DFT results

Task: estimate the PBEsol + spin-orbit coupling result for TaNbPt2 (Cmmm, no. 65).
Answer: total e–ph coupling constant 0.34, relative contribution of the three lowest phonon branches to λ 30 %, superconducting critical temperature T_c 0.00 K, superconducting critical temperature T_c (anisotropic calculation) 0.13 K, electronic heat capacity coefficient renormalised by electron-phonon coupling 7.1 mJ/(K² mol of formula units) and D(E_F) including both spins 0.56 per eV per atom